As2Se3 (C2/m), O on Se's site, site 4i at 0.27 0 0.33, in the growth that favours it most / r²SCAN+rVV10 with HSE06 band edges / formation energy with the Fermi level at midgap 0.80 eV
tetragonal NbNi8 (I4/mmm, #139) / r2SCAN meta-GGA / modulus of elasticity in shear 91.9 GPa / Young's modulus E 242 GPa / Poisson's coefficient ν 0.32 / ρ 9.29 g/cm^3 / K 223 GPa / AU 0.91
monoclinic ordered SrHf0.5Zr0.5SeS2 (P21/m, #11) / r²SCANh / theoretical smallest direct gap 1.46 eV / theoretical fundamental gap including spin–orbit effects 1.42 eV / ρ 5.11 g/cm^3 / E_compound − E_competing phases 28 meV atom⁻¹
orthorhombic BiInO4 (Cmmm, #65) / r2SCAN meta-GGA / L* 50 / redness (a*) 1 / CIELAB b* 0.00 / metric chroma C*ab 1
Na2MoBr6 (R-3) / r²SCAN+U+rVV10 / magnetic Curie temperature 18 K / TMF 23 K / Curie–Weiss θ 23 K / magnon energy bandwidth 9.2 meV / Dsw 48 meV Å² / exchange stiffness parameter 0.15 pJ/m
Ga7AlSb8 (F-43m), neutral Al vacancy, Al-rich / r²SCAN+rVV10 / defect formation energy 2.21 eV
tetragonal HoPt2Si2 (P4/nmm, #129) / r2SCAN meta-GGA / wavelength of the reflectance dip 460 nm / reflectance at the local minimum of the reflection spectrum 35 %
orthorhombic O3PdRa2 (Immm, #71), (001)-oriented surface, thickness t = 13.5 Å / r2SCAN meta-GGA / surface energy per unit area 0.43 J/m²
hexagonal GaLaZn (P63mc, #186) / r2SCAN meta-GGA / bulk modulus K 66 GPa
Cu2MnSnTeSe3 (Cm) / r2SCAN meta-GGA / N(E) within ~0.2 eV of EF 0.045 states/eV per atom / spin polarization P close to the Fermi level 36.58 % / maximum site-projected spin moment 4.397 μ_B
zinc blende indium antimonide / r²SCAN+rVV10 / vibrational free energy F_vib at T = 50 K 20 meV atom⁻¹ / vibrational free energy F_vib at T = 100 K 13 meV atom⁻¹ / vibrational free energy F_vib at T = 200 K -15 meV atom⁻¹ / vibrational free energy F_vib at T = 298 K -55 meV atom⁻¹ / vibrational free energy F_vib at T = 600 K -222 meV atom⁻¹ / vibrational free energy F_vib at T = 1000 K -503 meV atom⁻¹
tetragonal MgPt5Te (P4/mmm, #123) / r2SCAN meta-GGA / Pt-5d N(EF) per eV per Pt atom 0.19 / Te-5s N(EF) per eV per Te atom 0.027 / Te-5p N(EF) per eV per Te atom 0.067
ScIn3AlN5 (Imm2), (100) surface, 3.4 Å film / DFT (PBEsol) / surface IP 4.66 eV
K2AcBiS4 (P2/m) / HSE06 hybrid DFT / theoretical smallest direct gap 2.87 eV / theoretical fundamental gap including spin–orbit effects 2.22 eV / theoretical direct band gap with SOC 2.39 eV
hexagonal Ni3Sc5 (P63/mcm, #193) / r2SCAN meta-GGA / mean Bader basin volume V_Bader of Sc 13.0 Å3 / mean Bader basin volume V_Bader of Ni 25.3 Å3
trigonal AsGaGeS (P3m1, #156) / r²SCAN+rVV10 / vibrational free energy F_vib at T = 50 K 36 meV atom⁻¹ / vibrational free energy F_vib at T = 100 K 32 meV atom⁻¹ / vibrational free energy F_vib at T = 200 K 14 meV atom⁻¹ / vibrational free energy F_vib at T = 298 K -14 meV atom⁻¹ / vibrational free energy F_vib at T = 600 K -141 meV atom⁻¹ / vibrational free energy F_vib at T = 1000 K -369 meV atom⁻¹
trigonal ordered SnS1.5Te0.5 (P3m1, #156), same cell size and shape as Zr2S3Te / revTPSS / N(E) within ~0.2 eV of EF 0.231 states/eV per atom
MgPtPd2 (P4/mmm), -1% biaxial strain in the (001) plane / DFT (PBEsol) / lowest zone-center optical phonon frequency (negative if imaginary) 131.3 1/cm
corundum-type Mg4O9Ta2 (P-3c1, #165), 6 GPa / r2SCAN meta-GGA / electron effective mass 1.25 mₑ
La4Bi2AsSe (P2/m) / r²SCAN+rVV10 / electric field gradient (EFG) Vzz at arsenic nuclei -1.25 ×10²¹ V/m² / asymmetry parameter η of the As EFG tensor 0.79 / size of the As NMR quadrupolar coupling CQ 9.41 MHz / highest-frequency As NQR line 5.17 MHz / electric field gradient (EFG) Vzz at selenium nuclei -1.91 ×10²¹ V/m² / asymmetry parameter η of the Se EFG tensor 0.66
orthorhombic CaGaIrSn (Cmc21, #36) / r2SCAN meta-GGA / absorption cross section per unit volume of a small sphere in water from 400 to 700 nm 20 μm²/μm³ / absorption cross section per unit volume of a small sphere in water from 700 to 1350 nm 5.9 μm²/μm³
monoclinic AsBa3N (C2/m, #12), holes / r²SCAN+SOC / thermopower at 900 K for a doping level of 1e+18 cm⁻³ 590 μV K⁻¹ / thermopower at 900 K for a doping level of 1e+19 cm⁻³ 399 μV K⁻¹ / thermopower at 900 K for a doping level of 1e+20 cm⁻³ 229 μV K⁻¹ / thermopower at 900 K for a doping level of 1e+21 cm⁻³ 132 μV K⁻¹
tetragonal Ba11C2N10 (P42/mnm, #136) / r2SCAN meta-GGA / ⟨q_Bader⟩(Ba) 1.31 e / ⟨q_Bader⟩(C) 1.58 e / ⟨q_Bader⟩(N) -1.76 e
triclinic NaEu(C2O4)(SO3)·3H2O (P-1, #2) / r²SCAN+rVV10 / net magnetization 0.29 Bohr magnetons per atom